DFT results

DFT (r2SCAN) gives Nb4SiC2 (Cmcm) a r2SCAN square-wire resistivity ρ (w = 8 nm, T = 300 K, any SOC correction included) of 65.8 μΩ·cm, an electron transport relaxation time τ_tr at room temperature (Drude model, r2SCAN, incl. any SOC correction) of 10.8 fs, a Ziman resistivity ρ_e-ph at T = 77 K (r²SCAN plus SOC correction, if any) of 5.76 μΩ·cm, a plasma frequency (r2SCAN, with any SOC correction) of 3.01 eV, a r2SCAN phonon-limited temperature coefficient of resistivity α at room temperature with any correction for spin-orbit coupling of 0.407 % per K and a ratio of the resistivity along the least conductive direction to that along the most conductive of 1.37.
DFT (r2SCAN) gives Nb2Zr3Ge3 (P6_3/mcm, no. 193) a r2SCAN square-wire resistivity ρ (w = 8 nm, T = 300 K, any SOC correction included) of 40.8 μΩ·cm, an electron transport relaxation time τ_tr at room temperature (Drude model, r2SCAN, incl. any SOC correction) of 10.8 fs, a phonon-limited electrical resistivity at 77 K from the Ziman formula of 9.09 μΩ·cm, a plasma frequency (r2SCAN, with any SOC correction) of 2.71 eV, a r2SCAN phonon-limited temperature coefficient of resistivity α at room temperature with any correction for spin-orbit coupling of 0.366 % per K and a resistivity anisotropy ρ_max/ρ_min (r2SCAN, with any spin-orbit correction) of 3.31.
DFT (r2SCAN) predicts that Pd4Si (Cmmm, no. 65) has a r2SCAN square-wire resistivity ρ (w = 8 nm, T = 300 K, any SOC correction included) of 17.3 μΩ·cm, an electron transport relaxation time τ_tr at room temperature (Drude model, r2SCAN, incl. any SOC correction) of 23.5 fs, a Ziman resistivity ρ_e-ph at T = 77 K (r²SCAN plus SOC correction, if any) of 1.18 μΩ·cm, a plasma frequency (r2SCAN, with any SOC correction) of 5.42 eV, a r2SCAN phonon-limited temperature coefficient of resistivity α at room temperature with any correction for spin-orbit coupling of 0.362 % per K and a ratio of the resistivity along the least conductive direction to that along the most conductive of 1.67.